When tetragonal Cd3Tl2Se4 (P42/mcm, tetragonal) is calculated with r2SCAN+rVV10, the crystallographic density Dx is 6.93 g/cm^3 and the E_coh is 2.71 eV per atom.

We ran r2SCAN+rVV10 on tetragonal InTl4Te3 (I4/mcm, tetragonal) and found that its crystallographic density Dx is 8.74 g/cm^3, its energy above the lowest-energy combination of other phases is 16 meV/atom, its E_coh is 2.80 eV per atom and its density of states at the Fermi energy is 0.18 per eV per atom.

We ran r2SCAN+U on tetragonal Ni2La3O7 and found that its crystallographic density Dx is 7.13 g/cm^3, its energy above the lowest-energy combination of other phases is 10 meV/atom and its density of states at the Fermi energy is 0.11 per eV per atom.

When MgCd (Pm-3m) is calculated with r2SCAN+rVV10, the crystallographic density Dx is 5.50 g/cm^3, the energy above the lowest-energy combination of other phases is 19 meV/atom, the E_coh is 1.65 eV per atom and the density of states at the Fermi energy is 0.31 per eV per atom.

When hexagonal Zn3NiMg2 (P63/mmc, hexagonal) is calculated with DFT (r2SCAN), the crystallographic density Dx is 5.59 g/cm^3, the E_coh is 2.31 eV per atom and the density of states at the Fermi energy is 0.29 per eV per atom.

When tetragonal GaRaKTe5 (I4/mcm, tetragonal) is calculated with r2SCAN+rVV10, the crystallographic density Dx is 5.74 g/cm^3, the energy above the lowest-energy combination of other phases is 39 meV/atom and the E_coh is 3.17 eV per atom.

When tetragonal Zn2Mn2N (I4/mmm, tetragonal) is calculated with DFT (PBE), the crystallographic density Dx is 7.06 g/cm^3, the energy above the lowest-energy combination of other phases is 87 meV/atom, the E_coh is 3.14 eV per atom and the density of states at the Fermi energy is 0.63 per eV per atom.

When beta-Ag2Te (P21/c, monoclinic) is calculated with DFT (PBE), the crystallographic density Dx is 8.10 g/cm^3, the energy above the lowest-energy combination of other phases is -28 meV/atom, the E_coh is 2.55 eV per atom and the density of states at the Fermi energy is 0.041 per eV per atom. In the lab, Ag2Te (P21/c) shows a density of 8.5 g/cm³ (hessite) and a cohesive energy of 2.82 eV per atom (heats of formation).

When tetragonal ZnAuHf3Sc (P4mm, tetragonal) is calculated with DFT (r2SCAN), the crystallographic density Dx is 11.67 g/cm^3, the E_coh is 5.01 eV per atom and the density of states at the Fermi energy is 0.53 per eV per atom.

When hexagonal PbTlCe (P63/mmc, hexagonal) is calculated with DFT (PBE), the crystallographic density Dx is 10.11 g/cm^3, the energy above the lowest-energy combination of other phases is 164 meV/atom, the E_coh is 3.28 eV per atom and the density of states at the Fermi energy is 2.75 per eV per atom.

We ran r2SCAN+rVV10 on rhombohedral LuBr (R-3m, rhombohedral) and found that its crystallographic density Dx is 7.49 g/cm^3, its energy above the lowest-energy combination of other phases is 27 meV/atom, its E_coh is 4.38 eV per atom and its density of states at the Fermi energy is 0.43 per eV per atom.

When trigonal TaInS2 (P-3m1, trigonal) is calculated with r2SCAN+rVV10, the crystallographic density Dx is 7.21 g/cm^3, the energy above the lowest-energy combination of other phases is 55 meV/atom, the E_coh is 5.25 eV per atom and the density of states at the Fermi energy is 0.46 per eV per atom.

When hexagonal TiS (P-6m2, hexagonal) is calculated with DFT (r2SCAN), the crystallographic density Dx is 4.45 g/cm^3, the energy above the lowest-energy combination of other phases is -125 meV/atom and the density of states at the Fermi energy is 0.15 per eV per atom. Experiment gives TiS (hexagonal, P63/mmc) a density of 4.46 g/cm³ (theoretical density).

We ran DFT (r2SCAN) on monoclinic PbSbF9 (C2/c, monoclinic) and found that its crystallographic density Dx is 4.73 g/cm^3, its energy above the lowest-energy combination of other phases is 13 meV/atom and its E_coh is 3.44 eV per atom.

When monoclinic TaIrO4 (P2/c, monoclinic) is calculated with DFT (r2SCAN), the crystallographic density Dx is 10.85 g/cm^3 and the E_coh is 6.44 eV per atom.

We ran DFT (r2SCAN) on cubic PdNa3Sb (P213, cubic) and found that its crystallographic density Dx is 4.37 g/cm^3, its energy above the lowest-energy combination of other phases is 132 meV/atom, its E_coh is 2.35 eV per atom and its density of states at the Fermi energy is 0.06 per eV per atom.